Simulation summary

compound  symmetry  case  theory  result
MgFeP4O12  C2/c, #15  at 300 K  r²SCAN+U  50% quantile of the κL-weighted phonon frequency distribution 66 cm⁻¹
AcTiAsO2  Cmcm, #63  at 300 K  r²SCAN  50% quantile of the κL-weighted phonon frequency distribution 63 cm⁻¹; 90% quantile of the κL-weighted phonon frequency distribution 289 cm⁻¹
Y5Ge4  Cmce, #64  at 600 K  r²SCAN  50% quantile of the κL-weighted phonon frequency distribution 50 cm⁻¹; 90% quantile of the κL-weighted phonon frequency distribution 132 cm⁻¹
Zr2Pt2AlSb  I-42d  at 300 K  r²SCAN  50% quantile of the κL-weighted phonon frequency distribution 51 cm⁻¹; 90% quantile of the κL-weighted phonon frequency distribution 106 cm⁻¹
AlVSbO6  P42nm  at 300 K  r²SCAN+U  50% quantile of the κL-weighted phonon frequency distribution 91 cm⁻¹; 90% quantile of the κL-weighted phonon frequency distribution 279 cm⁻¹
MnZrS3  P2_1/m, #11  at 300 K  r²SCAN  50% quantile of the κL-weighted phonon frequency distribution 60 cm⁻¹; 90% quantile of the κL-weighted phonon frequency distribution 171 cm⁻¹
BaSb2S4  P21/c  at 300 K  r²SCAN+rVV10  50% quantile of the κL-weighted phonon frequency distribution 25 cm⁻¹; 90% quantile of the κL-weighted phonon frequency distribution 72 cm⁻¹
Cr2VMoO6  R3  at 600 K  r²SCAN+U  50% quantile of the κL-weighted phonon frequency distribution 90 cm⁻¹; 90% quantile of the κL-weighted phonon frequency distribution 245 cm⁻¹
Ag2Ga2GeO6  C2/m, #12  at 600 K  r²SCAN  50% quantile of the κL-weighted phonon frequency distribution 64 cm⁻¹; 90% quantile of the κL-weighted phonon frequency distribution 225 cm⁻¹
PtGeS3  C2/m  at 600 K  r²SCAN+rVV10  50% quantile of the κL-weighted phonon frequency distribution 65 cm⁻¹; 90% quantile of the κL-weighted phonon frequency distribution 139 cm⁻¹
HfS2 (hafnium disulfide)  R-3m, #166  at 300 K  r²SCAN+rVV10  50% quantile of the κL-weighted phonon frequency distribution 44 cm⁻¹; 90% quantile of the κL-weighted phonon frequency distribution 119 cm⁻¹
SrZnV2O7  P21/c  at 300 K  r²SCAN  50% quantile of the κL-weighted phonon frequency distribution 52 cm⁻¹; 90% quantile of the κL-weighted phonon frequency distribution 138 cm⁻¹
BaAl4S7  Pmn2_1, #31  at 600 K  r²SCAN  50% quantile of the κL-weighted phonon frequency distribution 132 cm⁻¹; 90% quantile of the κL-weighted phonon frequency distribution 433 cm⁻¹
melilite-type Sr2ZnGe2OS6  -  at 600 K  r²SCAN  50% quantile of the κL-weighted phonon frequency distribution 37 cm⁻¹; 90% quantile of the κL-weighted phonon frequency distribution 98 cm⁻¹
TiMnIrSn  F-43m, #216  at 300 K  r²SCAN  50% quantile of the κL-weighted phonon frequency distribution 40 cm⁻¹; 90% quantile of the κL-weighted phonon frequency distribution 124 cm⁻¹
ZnInCrSe4  Imma, #74  at 300 K  r²SCAN  50% quantile of the κL-weighted phonon frequency distribution 35 cm⁻¹; 90% quantile of the κL-weighted phonon frequency distribution 104 cm⁻¹